Simulation summary

DFT (r2SCAN) predicts that Pd$_{3}$SnSr [Imma] has a zz component of the Sr electric-field-gradient tensor in its principal axis system of -0.58 ×10²¹ V/m², a Sr-site field-gradient asymmetry parameter of 0.32, a Sr quadrupolar coupling magnitude of 4.31 MHz, a position of the highest-frequency peak in the strontium NQR spectrum of 0.712 MHz, a zz component of the Sn electric-field-gradient tensor in its principal axis system of -20.2 ×10²¹ V/m² and a Sn-site field-gradient asymmetry parameter of 0.24.

r2SCAN+rVV10 gives AgCl$_{6}$RbRu [C2] a zz component of the Ag electric-field-gradient tensor in its principal axis system of -2.69 ×10²¹ V/m², an Ag-site field-gradient asymmetry parameter of 0.22, a zz component of the Ru electric-field-gradient tensor in its principal axis system of 16.9 ×10²¹ V/m², a Ru-site field-gradient asymmetry parameter of 0.86, a Ru quadrupolar coupling magnitude of 188 MHz and a position of the highest-frequency peak in the ruthenium NQR spectrum of 50.9 MHz.

DFT (r2SCAN) gives AgInPdSr [R3m] a zz component of the Sr electric-field-gradient tensor in its principal axis system of -5.60 ×10²¹ V/m², a Sr-site field-gradient asymmetry parameter of 0.00, a Sr quadrupolar coupling magnitude of 41.3 MHz, a position of the highest-frequency peak in the strontium NQR spectrum of 6.89 MHz, a zz component of the Pd electric-field-gradient tensor in its principal axis system of 8.79 ×10²¹ V/m² and a Pd-site field-gradient asymmetry parameter of 0.00.

r2SCAN+rVV10 predicts that Ag$_{2}$S$_{4}$TaTl [Ama2] has a zz component of the Tl electric-field-gradient tensor in its principal axis system of -8.23 ×10²¹ V/m², a Tl-site field-gradient asymmetry parameter of 0.28, a zz component of the Ta electric-field-gradient tensor in its principal axis system of -4.75 ×10²¹ V/m², a Ta-site field-gradient asymmetry parameter of 0.04, a Ta quadrupolar coupling magnitude of 364 MHz and a position of the highest-frequency peak in the tantalum NQR spectrum of 78.1 MHz.

DFT (r2SCAN) predicts that B$_{2}$FeNb$_{2}$ [Immm] has a zz component of the Nb electric-field-gradient tensor in its principal axis system of -2.24 ×10²¹ V/m², a Nb-site field-gradient asymmetry parameter of 0.92, a Nb quadrupolar coupling magnitude of 17.3 MHz, a position of the highest-frequency peak in the niobium NQR spectrum of 2.68 MHz, a zz component of the Fe electric-field-gradient tensor in its principal axis system of -4.19 ×10²¹ V/m² and a Fe-site field-gradient asymmetry parameter of 0.68.

r2SCAN+rVV10 predicts that AgSeTe$_{2}$ [I4mm] has a zz component of the Ag electric-field-gradient tensor in its principal axis system of 4.08 ×10²¹ V/m², an Ag-site field-gradient asymmetry parameter of 0.00, a zz component of the Se electric-field-gradient tensor in its principal axis system of -18.0 ×10²¹ V/m² and a Se-site field-gradient asymmetry parameter of 0.00.

DFT (r2SCAN) predicts that Ag$_{6}$BaSi$_{2}$ [P4/mmm] has a zz component of the Ba electric-field-gradient tensor in its principal axis system of 2.61 ×10²¹ V/m², a Ba-site field-gradient asymmetry parameter of 0.00, a Ba quadrupolar coupling magnitude of 14.9 MHz, a position of the highest-frequency peak in the barium NQR spectrum of 7.45 MHz, a zz component of the Si electric-field-gradient tensor in its principal axis system of 2.43 ×10²¹ V/m² and a Si-site field-gradient asymmetry parameter of 0.00.

DFT (r2SCAN) gives B$_{2}$Ru$_{5}$ScY$_{2}$ [P4/mbm] a zz component of the Y electric-field-gradient tensor in its principal axis system of 9.97 ×10²¹ V/m², an Y-site field-gradient asymmetry parameter of 0.27, a zz component of the Sc electric-field-gradient tensor in its principal axis system of -2.59 ×10²¹ V/m², a Sc-site field-gradient asymmetry parameter of 0.00, a Sc quadrupolar coupling magnitude of 13.8 MHz and a position of the highest-frequency peak in the scandium NQR spectrum of 2.95 MHz.

r2SCAN+rVV10 predicts that AsBaF [C2/m] has a zz component of the Ba electric-field-gradient tensor in its principal axis system of -4.71 ×10²¹ V/m², a Ba-site field-gradient asymmetry parameter of 0.16, a Ba quadrupolar coupling magnitude of 26.9 MHz, a position of the highest-frequency peak in the barium NQR spectrum of 13.5 MHz, a zz component of the As electric-field-gradient tensor in its principal axis system of -26.1 ×10²¹ V/m² and an As-site field-gradient asymmetry parameter of 0.18.

r2SCAN+U+rVV10 predicts that Cl$_{6}$In$_{2}$MnTl$_{2}$ [C2/m] has a zz component of the In electric-field-gradient tensor in its principal axis system of 5.82 ×10²¹ V/m², an In-site field-gradient asymmetry parameter of 0.96, an In quadrupolar coupling magnitude of 109 MHz and a position of the highest-frequency peak in the indium NQR spectrum of 16.7 MHz.

DFT (r2SCAN) gives Ge$_{2}$NTi$_{2}$Y$_{2}$ [I4/mmm] a zz component of the Ge electric-field-gradient tensor in its principal axis system of -0.77 ×10²¹ V/m², a Ge-site field-gradient asymmetry parameter of 0.00, a Ge quadrupolar coupling magnitude of 3.64 MHz, a position of the highest-frequency peak in the germanium NQR spectrum of 0.606 MHz, a zz component of the N electric-field-gradient tensor in its principal axis system of 2.74 ×10²¹ V/m² and a N-site field-gradient asymmetry parameter of 0.00.

DFT (r2SCAN) predicts that Ag$_{4}$BaZn$_{4}$ [I4/m] has a zz component of the Zn electric-field-gradient tensor in its principal axis system of 7.17 ×10²¹ V/m², a Zn-site field-gradient asymmetry parameter of 0.18, a Zn quadrupolar coupling magnitude of 21.1 MHz and a position of the highest-frequency peak in the zinc NQR spectrum of 6.30 MHz.

r2SCAN+U predicts that B$_{2}$FeNiO$_{6}$ [R$\bar{3}$] has a zz component of the Ni electric-field-gradient tensor in its principal axis system of -0.25 ×10²¹ V/m², a Ni-site field-gradient asymmetry parameter of 0.00, a Ni quadrupolar coupling magnitude of 0.994 MHz, a position of the highest-frequency peak in the nickel NQR spectrum of 0.497 MHz, a zz component of the Fe electric-field-gradient tensor in its principal axis system of -2.34 ×10²¹ V/m² and a Fe-site field-gradient asymmetry parameter of 0.00.

DFT (r2SCAN) gives AgCa$_{2}$Ge$_{2}$ [P4/mbm] a zz component of the Ca electric-field-gradient tensor in its principal axis system of 2.36 ×10²¹ V/m², a Ca-site field-gradient asymmetry parameter of 0.04, a Ca quadrupolar coupling magnitude of 2.33 MHz, a position of the highest-frequency peak in the calcium NQR spectrum of 0.499 MHz, a zz component of the Ag electric-field-gradient tensor in its principal axis system of 12.9 ×10²¹ V/m² and an Ag-site field-gradient asymmetry parameter of 0.00.

r2SCAN+rVV10 predicts that YInPo2 [R-3m] has a zz component of the Po electric-field-gradient tensor in its principal axis system of 11.2 ×10²¹ V/m² and a Po-site field-gradient asymmetry parameter of 0.00.

DFT (r2SCAN) predicts that AlHf$_{2}$Ni$_{4}$Si$_{3}$ [P$\bar{4}$m2] has a zz component of the Hf electric-field-gradient tensor in its principal axis system of 13.7 ×10²¹ V/m², a Hf-site field-gradient asymmetry parameter of 0.51, a Hf quadrupolar coupling magnitude of 1116 MHz, a position of the highest-frequency peak in the hafnium NQR spectrum of 233 MHz, a zz component of the Al electric-field-gradient tensor in its principal axis system of -1.08 ×10²¹ V/m² and an Al-site field-gradient asymmetry parameter of 0.00.

DFT (r2SCAN) gives As$_{12}$BaRh$_{4}$ [Im$\bar{3}$] a zz component of the Ba electric-field-gradient tensor in its principal axis system of 0.00 ×10²¹ V/m², a zz component of the Rh electric-field-gradient tensor in its principal axis system of -1.66 ×10²¹ V/m², a Rh-site field-gradient asymmetry parameter of 0.00, a zz component of the As electric-field-gradient tensor in its principal axis system of -11.7 ×10²¹ V/m², an As-site field-gradient asymmetry parameter of 0.47 and an As quadrupolar coupling magnitude of 87.6 MHz.

DFT (r2SCAN) gives CuIn$_{2}$Mg$_{6}$ [P$\bar{6}$2m] a zz component of the Cu electric-field-gradient tensor in its principal axis system of 1.57 ×10²¹ V/m², a Cu-site field-gradient asymmetry parameter of 0.00, a Cu quadrupolar coupling magnitude of 8.34 MHz, a position of the highest-frequency peak in the copper NQR spectrum of 4.17 MHz, a zz component of the In electric-field-gradient tensor in its principal axis system of 12.1 ×10²¹ V/m² and an In-site field-gradient asymmetry parameter of 0.00.

r2SCAN+rVV10 gives Ba4Pd2CuZn [P-6m2] a zz component of the Cu electric-field-gradient tensor in its principal axis system of 6.66 ×10²¹ V/m², a Cu-site field-gradient asymmetry parameter of 0.00, a Cu quadrupolar coupling magnitude of 35.4 MHz, a position of the highest-frequency peak in the copper NQR spectrum of 17.7 MHz, a zz component of the Zn electric-field-gradient tensor in its principal axis system of 7.01 ×10²¹ V/m² and a Zn-site field-gradient asymmetry parameter of 0.00.

r2SCAN+rVV10 gives K$_{2}$Te$_{4}$UY [P2/m] a zz component of the Y electric-field-gradient tensor in its principal axis system of 0.43 ×10²¹ V/m² and an Y-site field-gradient asymmetry parameter of 0.58.

r2SCAN+U gives CrHg$_{2}$O$_{6}$Pa [R$\bar{3}$] a zz component of the Cr electric-field-gradient tensor in its principal axis system of -0.30 ×10²¹ V/m², a Cr-site field-gradient asymmetry parameter of 0.03, a Cr quadrupolar coupling magnitude of 1.09 MHz, a position of the highest-frequency peak in the chromium NQR spectrum of 0.543 MHz, a zz component of the O electric-field-gradient tensor in its principal axis system of 5.45 ×10²¹ V/m² and an O-site field-gradient asymmetry parameter of 0.66.

r2SCAN+U predicts that Ca2CoFeO6 [P-1] has a zz component of the Ca electric-field-gradient tensor in its principal axis system of -2.21 ×10²¹ V/m², a Ca-site field-gradient asymmetry parameter of 0.48, a Ca quadrupolar coupling magnitude of 2.18 MHz, a position of the highest-frequency peak in the calcium NQR spectrum of 0.456 MHz, a zz component of the Co electric-field-gradient tensor in its principal axis system of 13.5 ×10²¹ V/m² and a Co-site field-gradient asymmetry parameter of 0.05.

r2SCAN+rVV10 gives Cr$_{2}$Rb$_{2}$Se$_{6}$Sn [C2/m] a zz component of the Rb electric-field-gradient tensor in its principal axis system of -6.79 ×10²¹ V/m², a Rb-site field-gradient asymmetry parameter of 0.16, a Rb quadrupolar coupling magnitude of 21.9 MHz, a position of the highest-frequency peak in the rubidium NQR spectrum of 11.0 MHz, a zz component of the Cr electric-field-gradient tensor in its principal axis system of 0.35 ×10²¹ V/m² and a Cr-site field-gradient asymmetry parameter of 0.88.

r2SCAN+rVV10 predicts that Fr$_{2}$S$_{2}$Te [Cmc2$_{1}$] has a zz component of the Te electric-field-gradient tensor in its principal axis system of -95.0 ×10²¹ V/m², a Te-site field-gradient asymmetry parameter of 0.31, a zz component of the S electric-field-gradient tensor in its principal axis system of 21.7 ×10²¹ V/m², a S-site field-gradient asymmetry parameter of 0.06, a S quadrupolar coupling magnitude of 36.5 MHz and a position of the highest-frequency peak in the sulfur NQR spectrum of 18.3 MHz.